| Formula | Space group | Case | Theory | Result |
|---|---|---|---|---|
| A-site-ordered perovskite CaCu$_{3}$Fe$_{4}$O$_{12}$ | Im-3 | double counting: fixed, kelvin: 600 | PBEsol+DMFT at 600 K with a fixed double counting, paramagnetic | paramagnetic DMFT band gap 0.0 eV; correlation-induced mass enhancement calculated with DMFT 4.1; Sommerfeld parameter γ per f.u. in dynamical mean-field theory (DMFT) 144.3 mJ/(mol K²); largest long-lived local moment along one axis in paramagnetic DMFT 2.2 μB; largest DMFT instantaneous local moment m$_{inst}$ along the spin quantisation axis 2.62 μB |
| Cl$_{6}$NaVW | P312 | double counting: following, kelvin: 600 | PBEsol+DMFT at 600 K, paramagnetic | paramagnetic DMFT band gap 0.0 eV; largest long-lived local moment along one axis in paramagnetic DMFT 2.6 μB; largest DMFT instantaneous local moment m$_{inst}$ along the spin quantisation axis 2.75 μB |
| La$_{2}$N$_{3}$NaNi$_{2}$ | I4/mmm | double counting: following, kelvin: 600 | PBEsol+DMFT at 600 K, paramagnetic | paramagnetic DMFT band gap 0.0 eV; correlation-induced mass enhancement calculated with DMFT 1.3; Sommerfeld parameter γ per f.u. in dynamical mean-field theory (DMFT) 11.1 mJ/(mol K²); largest long-lived local moment along one axis in paramagnetic DMFT 0.1 μB; largest DMFT instantaneous local moment m$_{inst}$ along the spin quantisation axis 1.03 μB |
| LaMgCo4 | F-43m | double counting: fixed, kelvin: 600 | PBEsol+DMFT at 600 K with a fixed double counting, paramagnetic | paramagnetic DMFT band gap 0.0 eV; correlation-induced mass enhancement calculated with DMFT 2.2; Sommerfeld parameter γ per f.u. in dynamical mean-field theory (DMFT) 99.9 mJ/(mol K²); largest long-lived local moment along one axis in paramagnetic DMFT 0.7 μB; largest DMFT instantaneous local moment m$_{inst}$ along the spin quantisation axis 1.56 μB |
| KNi$_{2}$SeTe | P4/mmm | double counting: fixed, kelvin: 600 | PBEsol+DMFT at 600 K with a fixed double counting, paramagnetic | paramagnetic DMFT band gap 0.0 eV; correlation-induced mass enhancement calculated with DMFT 1.9; Sommerfeld parameter γ per f.u. in dynamical mean-field theory (DMFT) 25.6 mJ/(mol K²); largest long-lived local moment along one axis in paramagnetic DMFT 0.3 μB; largest DMFT instantaneous local moment m$_{inst}$ along the spin quantisation axis 1.04 μB |
| CrF$_{2}$ | P2$_{1}$/c | double counting: following, kelvin: 600 | PBEsol+DMFT at 600 K, paramagnetic | paramagnetic DMFT band gap 3.7 eV; largest long-lived local moment along one axis in paramagnetic DMFT 3.9 μB; largest DMFT instantaneous local moment m$_{inst}$ along the spin quantisation axis 3.95 μB |
| CrO$_{3}$SbSr$_{3}$ | P6$_{3}$/m | double counting: following, kelvin: 600 | PBEsol+DMFT at 600 K, paramagnetic | paramagnetic DMFT band gap 0.0 eV; largest long-lived local moment along one axis in paramagnetic DMFT 2.5 μB; largest DMFT instantaneous local moment m$_{inst}$ along the spin quantisation axis 2.74 μB |
| Co$_{3}$H | P6$_{3}$22 | double counting: fixed, kelvin: 1200 | PBEsol+DMFT at 1200 K with a fixed double counting, paramagnetic | paramagnetic DMFT band gap 0.0 eV; correlation-induced mass enhancement calculated with DMFT 1.9; Sommerfeld parameter γ per f.u. in dynamical mean-field theory (DMFT) 51.4 mJ/(mol K²); largest long-lived local moment along one axis in paramagnetic DMFT 0.9 μB; largest DMFT instantaneous local moment m$_{inst}$ along the spin quantisation axis 1.58 μB |